DFT results

Formula & Space group & Case & Functional & Remark & Result & measured \\
\hline
TiWS2Se2 & Cm & - & PBEsol+DMFT & - & highest long-lived on-site d-electron moment in the paramagnetic (PM) phase 0.110 Bohr magnetons; maximum instantaneous local moment of a d shell 1.520 Bohr magnetons; quasiparticle mass enhancement 1.041 & - \\
CTiV$_{2}$ & Cmcm & - & DFT-PBEsol & - & density of states within about 0.2 eV of the Fermi energy 0.732 states/eV per atom & - \\
Bi$_{2}$HfMgO$_{6}$ & P2$_{1}$/c & - & DFT-r2SCAN & - & RMS atomic displacement (Bi, a axis, 298 K) 0.079 angstrom; rms displacement u$_{rms}$ of Bi along [010] at T = 298 K 0.082 angstrom; u$_{rms}$ of Bi along c at 298 K 0.092 angstrom; RMS atomic displacement (Mg, a axis, 298 K) 0.078 angstrom; rms displacement u$_{rms}$ of Mg along [010] at T = 298 K 0.080 angstrom; u$_{rms}$ of Mg along c at 298 K 0.075 angstrom & - \\
Mo$_{3}$NPd & Pm$\bar{3}$m & - & DFT-r2SCAN & - & mean Bader effective charge Q$_{B}$ of Mo 0.84 e; mean Bader effective charge Q$_{B}$ of Pd -0.85 e; mean Bader effective charge Q$_{B}$ of N -1.66 e & - \\
CKO$_{5}$Pu & P6$_{3}$/mmc & - & PBEsol+SOC & - & largest on-site spin moment 2.975 Bohr magnetons; maximum absolute site-resolved orbital moment m$_{orb}$ 2.164 Bohr magnetons & - \\
Fe2Al7Si2 & P21/c & - & DFT-r2SCAN & - & V/N 14.2 Å³/atom & - \\
B$_{8}$Cd$_{12}$Ge$_{17}$O$_{58}$ & P$\bar{4}$ & on the r2SCAN structure & r²SCAN0 & - & calculated bandgap 4.91 eV & B8Cd12Ge17O58 (phase not stated): band gap = 4.27 eV (powder) \\
ScSn$_{2}$Zr$_{3}$ & P$\bar{4}$m2 & Sn-119 Mossbauer data & DFT-r2SCAN & - & Sn IS vs. CaSnO$_{3}$ or SnO$_{2}$ 1.66 mm/s; ΔE$_{Q}$(Sn) 0.29 mm/s; zz component of the Sn electric-field-gradient tensor in its principal axis system -3.43 ×10²¹ V/m²; tin electric field gradient (EFG) asymmetry parameter 0.15 & - \\
CdCsErTe$_{3}$ & Cmcm & nitrogen on the tellurium site, site 8f at 0 0.38 0.54, in the growth that favours it most & r²SCAN+rVV10 with HSE06 band edges & further charges may be stable & ΔH$_{f}$ (E$_{F}$ = E$_{VBM}$ + E$_{g}$/2) 1.85 eV & - \\
LaN$_{4}$Zr$_{2}$ & Pnma & - & DFT-r2SCAN & - & modulus of rigidity (G) 82 GPa; Young's modulus E 214 GPa & - \\
CaLaSn$_{6}$ & P4/mmm & - & DFT-r2SCAN & - & ε$_{1}$ at 633 nm -24; imaginary part of the relative permittivity at 633 nm 21 & - \\
C$_{2}$SSc$_{6}$ & P$\bar{3}$1m & - & DFT-r2SCAN & - & plasma frequency 2.06 eV; Fermi-surface rms average of v$_{F}$ 2.05 ×10⁵ m/s; ρ·λ 25.7 ×10⁻¹⁶ Ω m²; min. plasma freq. 1.94 eV; maximum Drude plasma frequency 2.27 eV; resistivity × MFP along the best axis 22.3 ×10⁻¹⁶ Ω m² & - \\